## GeIrSe [#4]
r2SCAN results
46 component of the elastic stiffness tensor in Voigt notation: -22.4 GPa

## CrNiSb2 [#164]
r2SCAN results
11 component of the elastic stiffness tensor in Voigt notation: 152 GPa
12 component of the elastic stiffness tensor in Voigt notation: 63.7 GPa
13 component of the elastic stiffness tensor in Voigt notation: 61.7 GPa
33 component of the elastic stiffness tensor in Voigt notation: 138 GPa
44 component of the elastic stiffness tensor in Voigt notation: 62.3 GPa
14 component of the elastic stiffness tensor in Voigt notation: -5.7 GPa

## Hf3RhCu2Al3 [P31m]
PBEsol results
density of states N(E) averaged over approximately E_F ± 0.4 eV: 0.650 states/eV per atom

## BiNbSbSe6 [#2]
r²SCAN+rVV10 results
calculated direct gap E_g^dir: 0.85 eV

## Fm-3m Cu(110) on C2/m NbSb2(20-1)
r²SCAN+rVV10 results
work of separation: 2.24 J/m^2
d_min (film–substrate): 2.47 Å
contact potential difference V_CPD: -0.282 eV

## ZnRh2Se4 [Fd-3m]
r2SCAN results
density of states effective mass for electrons: 1.0 m₀
N_C (300 K): 2.7e+19 per cm³
CB1–CB2 separation: 0.00 eV
valence-band hole effective mass: 1.9 m₀
valence band DOS mass: 11 m₀
effective density of states at the valence band edge at 300 K: 8.7e+20 per cm³

## Mg2InSbN4 [#31], substitutional Si on the Sb site (Si_Sb)
r²SCAN with HSE06 band edges results
unpaired electron count at charge +2: 1
unpaired electron count at charge +1: 0.00
unpaired electron count at charge 0: 1
unpaired electron count at charge -1: 0.00

## Cu3PSe4 [#121], interstitial H (H_i)
r²SCAN with HSE06 band edges results
transition level ε(−/+) measured from the VBM: 0.47 eV
transition level ε(−/+) measured down from the CBM: 0.48 eV

## CaPt5Sb [#148]
r2SCAN results
principal component of the electric field gradient at the antimony site: -22.4 ×10²¹ V/m²
Sb quadrupolar asymmetry parameter η_Q: 0.00
modulus of the antimony nuclear quadrupole coupling e²Qq/h: 294 MHz
highest Sb NQR frequency: 88.1 MHz

## KIn3Cr2O8(OH)6 [#166]
r2SCAN results
rms vibrational amplitude of potassium in the c direction at 298 K: 0.106 Å
K RMS displacement ⊥ c at 298 K: 0.176 Å
rms vibrational amplitude of indium in the c direction at 298 K: 0.103 Å
In RMS displacement ⊥ c at 298 K: 0.085 Å
rms vibrational amplitude of chromium in the c direction at 298 K: 0.081 Å
Cr RMS displacement ⊥ c at 298 K: 0.104 Å

## Cs2Hg2GeBr4 [I4/mmm]
r²SCAN+rVV10 results
energy above the convex hull: 33 meV/atom
atomisation energy per atom: 2.56 eV per atom
mass per unit volume: 5.93 g cm⁻³
formation energy with SOC: -1.101 eV per atom

## Pd2B [#58], +2% uniaxial strain along [001], other dimensions held
r2SCAN results
density of states N(E) averaged over approximately E_F ± 0.2 eV: 0.270 states/eV per atom
strain energy E_s: 4.034 meV/atom
uniaxial stress σ (positive in tension): 4.997 GPa

## SnGeS2 [Pmc21], electrons
r²SCAN+SOC results
remark: The undoped crystal's own electrons and holes change the coefficient by 10 μV/K or more up to 10¹⁸ per cm³ at 900 K, and the second set's often at heavier doping and lower temperature too. Those values hang on the gap, and on giving electrons and holes the same relaxation time. r2SCAN usually makes a gap too narrow. HSE06 gives these bands a gap of 1.28 eV
Seebeck coefficient α for a doping density of 1e+18/cm³ at 600 K: -575 μV K⁻¹
Seebeck coefficient α for a doping density of 1e+19/cm³ at 600 K: -379 μV K⁻¹
Seebeck coefficient α for a doping density of 1e+20/cm³ at 600 K: -196 μV K⁻¹
Seebeck coefficient α for a doping density of 1e+21/cm³ at 600 K: -84 μV K⁻¹

## Ni5GeO4(BO3)2 [#26]
r²SCAN+U results
mass per unit volume: 5.44 g cm⁻³
energy relative to competing phases: 48 meV/atom

## α-BaSn(PO4)2, (11-2) face
r²SCAN+rVV10 results
E_surf: 0.9 J/m^2

## SiCl3 [#12]
r2SCAN results
isotropic average of the electronic dielectric tensor: 2.60
orientationally averaged static dielectric constant ε(0): 3.2
average polar optical phonon (POP) energy: 47 meV
average phonon energy: 29 meV